CaNi4S4O4 (space group C2/m) | PET-OMat-S (machine-learned potential) (remark: doubtful: it relaxed to a cell whose proportions differ from the given one's by over 8%) | unit cell volume (Z = 2): 382.0 Å³ | volume per atom: 14.69 Å³
HfZr2NbO8 (space group P-4m2) | DFT-PBE | unit cell volume (Z = 1): 135.1 Å³
Ga5Ti3 (space group Pmmm, #47) | DFT-PBEsol | unit cell volume: 122.2 Å³ | number of atoms in the cell: 8
Ag2GeMgO4 (space group I-4, #82) | r²SCAN+rVV10 | cell volume V: 216.8 Å³ | number of formula units Z: 2